Simulation summary

| Formula | Space group | Case | Method | Remark | Result |
|---|---|---|---|---|---|
| VB2 (vanadium diboride) | R-3m | +1.6% axial strain along [0001] at fixed cross-section | hybrid DFT (HSE06) | - | lowest optical phonon frequency at Γ (imaginary shown as negative) 280.3 cm-1 |
| SnAt2 | P63mc | - | DFT-PBEsol | - | hole eff. mass (directional harmonic avg.) 0.453 m0 |
| PtSrCl6 | R-3m | - | r2SCAN+rVV10 shifted to the HSE06 gap | - | absorption threshold for vertical transitions at α = 1 μm⁻¹ 2.94 eV; calculated E_onset − Eg 0.15 eV; absorption threshold for vertical transitions at α = 10 μm⁻¹ 3.44 eV; α_direct at λ = 589 nm 0.00 per μm; ideal solar cell efficiency for a 0.5 μm thick absorber with direct absorption only 4.9 % |
| IrV2B2 | Pnnm | - | PBEsol+DMFT at 600 K with a fixed double counting | - | proportion of states on the magnetic ions at the poorer edge of the DMFT band gap, defined as 0 if the gap is absent or set by a broad band 0.00 % |
| GaZn2Au | R3m | - | MS-PBEl | - | volume per atom 17.3 Å3/atom |
| Rb8O5 | C2/m | - | r2SCAN+rVV10 | - | orbital-resolved DOS at EF for O 2p (eV⁻¹ per O atom) 1.49 |
| VRhSb | F-43m | - | DFT (r2SCAN) | - | n(V 3d) per atom summed over filled states 3.8; centroid of the occupied V 3d PDOS (EF = 0) -1.71 eV; n(Rh 4d) per atom summed over filled states 8.4; centroid of the occupied Rh 4d PDOS (EF = 0) -3.40 eV; n(Sb 5s) per atom summed over filled states 1.6; centroid of the occupied Sb 5s PDOS (EF = 0) -10.40 eV |
| Mn2HfPb3O9 | P-3m1 | - | hybrid DFT (HSE06) | - | volume per atom 12.0 Å3/atom |
| Fe2KRbCl6 | C2/c | - | r2SCAN+U+rVV10 | - | formation energy per atom -1.59 eV atom⁻¹ |
| Ga2NiTb | Cmcm | - | DFT (r2SCAN) | - | orbital-resolved DOS at EF for Tb 5d (eV⁻¹ per Tb atom) 0.55; orbital-resolved DOS at EF for Ni 3d (eV⁻¹ per Ni atom) 0.29; orbital-resolved DOS at EF for Ga 4s (eV⁻¹ per Ga atom) 0.020; orbital-resolved DOS at EF for Ga 4p (eV⁻¹ per Ga atom) 0.25 |
| Zr4O5N2 | P1 | - | DFT (r2SCAN) | - | avg. Bader charge (Zr) 2.58 e; avg. Bader charge (O) -1.37 e; avg. Bader charge (N) -1.75 e |
| AlPtTi2 | Immm | - | DFT (r2SCAN) | - | volume per atom 15.7 Å3/atom |
| V2HfSiC4 | P3m1 | - | DFT-PBEsol | - | formation energy per atom 0.00 eV atom⁻¹ |
| InY4SeS2 | I-4m2 | - | hybrid DFT (HSE06) | - | bulk modulus K 76 GPa |
| orthorhombic Sb2Se3 | Pnma | - | r2SCAN+rVV10 and r2SCAN | - | αe 1.06; polaron binding energy E_pol (electron) 18 meV; effective mass of the electron polaron 0.48 m0; hole Fröhlich coupling constant 1.30; hole polaron binding energy 23 meV; hole polaron effective mass 0.85 m0 |
| SnY4Te4 | C2/m | - | r2SCAN+rVV10 | - | vib. free energy (50 K) 21 meV per atom; vib. free energy (100 K) 15 meV per atom; vib. free energy (200 K) -12 meV per atom; vib. free energy (298 K) -49 meV per atom; vib. free energy (600 K) -209 meV per atom; vib. free energy (1000 K) -482 meV per atom |
| Ag5La3 | Fdd2 | - | DFT (r2SCAN) | - | first-neighbor distance r(Ag–Ag) 2.82 angstrom; La–Ag nearest-neighbor distance 3.11 angstrom |
| Au3AsTe4 | I-42m | - | hybrid DFT (HSE06) | - | volume per atom 30.5 Å3/atom |
| GaScTeO6 | P-31c | - | DFT (r2SCAN) | - | r2SCAN band gap without spin-orbit coupling 3.97 eV |
| AlGaBAs3 | C2221 | - | DFT (r2SCAN) | - | length of lattice vector a 5.426 angstrom; b 16.01 angstrom; cell length c 5.352 angstrom; theoretical density 4.746 g/cc; nearest-neighbor distance averaged over all atoms 2.227 angstrom |
| Sn2CuPd6 | P42/mnm | - | DFT (r2SCAN) | - | L* value 80; CIE a* 2; b* value 8; C* (CIELAB color) 8 |
| CaNiCl6 | R-3 | - | PBEsol+U | - | Hill shear modulus 13.44 GPa; aggregate Young's modulus Y (VRH) 36.51 GPa; C11 60.46 GPa; C12 29.32 GPa; C13 34.49 GPa |
| SnZnP2O7 | P-1 | for T = 300 K | DFT (r2SCAN) | - | frequency at 50% cumulative lattice thermal conductivity for 100 nm grains 48 cm-1; frequency at 90% cumulative lattice thermal conductivity for 100 nm grains 251 cm-1 |
| BN (boron nitride) | P-6m2 | - | DFT (r2SCAN) | signs depend on the cell's orientation | NLO coefficient d22 -14.5 pm/V |
| CrIr4 | - | (110) film, about 8 Å thick ({210} on the underlying cubic axes) | PBEsol+SOC | - | E_vac − EF 5.07 eV |
| GeCl2 (germanium dichloride) | C2/c | - | r2SCAN+rVV10 | - | n(Ge 4s) per atom summed over filled states 1.9; centroid of the occupied Ge 4s PDOS (E_VBM = 0) -5.79 eV; n(Ge 4p) per atom summed over filled states 1.6; n(Cl 3p) per atom summed over filled states 5.3; centroid of the occupied Cl 3p PDOS (E_VBM = 0) -2.70 eV |
| Sn6Rh2Ge | C2/m | - | DFT (r2SCAN) | - | theoretical density 8.24 g/cc; energy above the lowest-energy combination of other phases 73 meV per atom; cohesive energy (E_coh) 4.01 eV atom⁻¹; Fermi-level density of states 0.27 per eV per atom |
| Zn2Ni9Cr | P4/mmm | - | DFT (r2SCAN) | - | unscreened Drude ħω_p 3.48 eV; lowest bare plasma energy over all polarisations 2.59 eV; lowest volume plasmon energy Ep 11.33 eV; negative of the ratio of the real to the imaginary part of the permittivity at 633 nm 0.69; solar absorptance αs (opaque) 30 %; visible transmittance T_vis at a film thickness of 10 nm 18 % |
| Pd2Mg4La | Cmmm | - | DFT (r2SCAN) | - | Pd quadrupolar coupling constant CQ (absolute value) 114 MHz; Pd NQR frequency ν_NQR (highest line) 34.1 MHz |
| SnScTh | I4/mmm | - | DFT (r2SCAN) | - | bulk modulus K 79 GPa |
| wurtzite-derived Mg2PN3 (100) on a cubic GeTe (110) substrate | - | - | r2SCAN+rVV10 with HSE06 band edges | - | ΔEv (Mg2PN3 relative to GeTe) -1.09 eV; ΔEc (Mg2PN3 relative to GeTe) 3.78 eV |
| LiAg2RuF8 | P2/m | - | DFT (r2SCAN) | - | volume per atom 14.5 Å3/atom |